Q: What does r²SCAN + SOC give for CB electrons in ErO2H2Cl (space group P21/m)?
A: The Seebeck coefficient at 900 K (doping 1e+18 per cm³) is -654 μV/K, the Seebeck coefficient at 900 K (doping 1e+19 per cm³) is -456 μV/K, the Seebeck coefficient at 900 K (doping 1e+20 per cm³) is -263 μV/K and the Seebeck coefficient at 900 K (doping 1e+21 per cm³) is -104 μV/K.

Q: What does HSE06 + SOC give for positive charge carriers (holes) in wurtsalt ZrZnN2?
A: The Seebeck coefficient at 900 K (doping 1e+18 per cm³) is 687 μV/K, the Seebeck coefficient at 900 K (doping 1e+19 per cm³) is 490 μV/K, the Seebeck coefficient at 900 K (doping 1e+20 per cm³) is 298 μV/K and the Seebeck coefficient at 900 K (doping 1e+21 per cm³) is 152 μV/K.

Task: estimate the HSE06 + SOC result for positive charge carriers (holes) in Ti2Ca3O7 (space group Cmc21) (remark: The holes are so heavy that they may hop rather than move in bands, which the calculation assumes).
Answer: Seebeck coefficient at 900 K (doping 1e+18 per cm³) 881 μV/K, Seebeck coefficient at 900 K (doping 1e+19 per cm³) 683 μV/K, Seebeck coefficient at 900 K (doping 1e+20 per cm³) 485 μV/K and Seebeck coefficient at 900 K (doping 1e+21 per cm³) 286 μV/K

Task: estimate the r²SCAN + SOC result for CB electrons in AlCuCOCl4 (space group P-1) (remark: The electrons are so heavy that they may hop rather than move in bands, which the calculation assumes).
Answer: Seebeck coefficient at 900 K (doping 1e+18 per cm³) -849 μV/K, Seebeck coefficient at 900 K (doping 1e+19 per cm³) -650 μV/K, Seebeck coefficient at 900 K (doping 1e+20 per cm³) -452 μV/K and Seebeck coefficient at 900 K (doping 1e+21 per cm³) -252 μV/K

Q: What does r²SCAN + SOC give for positive charge carriers (holes) in GaScO3 (space group C2/c)?
A: The Seebeck coefficient at 900 K (doping 1e+18 per cm³) is 760 μV/K, the Seebeck coefficient at 900 K (doping 1e+19 per cm³) is 562 μV/K, the Seebeck coefficient at 900 K (doping 1e+20 per cm³) is 363 μV/K and the Seebeck coefficient at 900 K (doping 1e+21 per cm³) is 165 μV/K.

Q: What does HSE06 + SOC give for electrons in SrZrN2 (space group R-3m)?
A: The Seebeck coefficient at 900 K (doping 1e+18 per cm³) is -606 μV/K, the Seebeck coefficient at 900 K (doping 1e+19 per cm³) is -412 μV/K, the Seebeck coefficient at 900 K (doping 1e+20 per cm³) is -221 μV/K and the Seebeck coefficient at 900 K (doping 1e+21 per cm³) is -76 μV/K.

Q: What does r²SCAN + SOC give for CB electrons in Na3InP2O8 (space group C2/m)?
A: The Seebeck coefficient at 900 K (doping 1e+18 per cm³) is -557 μV/K, the Seebeck coefficient at 900 K (doping 1e+19 per cm³) is -360 μV/K and the Seebeck coefficient at 900 K (doping 1e+20 per cm³) is -175 μV/K.

Q: What does HSE06 + SOC give for positive charge carriers (holes) in HfCs2I6 (space group Fm-3m)?
A: The Seebeck coefficient at 900 K (doping 1e+18 per cm³) is 767 μV/K, the Seebeck coefficient at 900 K (doping 1e+19 per cm³) is 569 μV/K, the Seebeck coefficient at 900 K (doping 1e+20 per cm³) is 372 μV/K and the Seebeck coefficient at 900 K (doping 1e+21 per cm³) is 182 μV/K.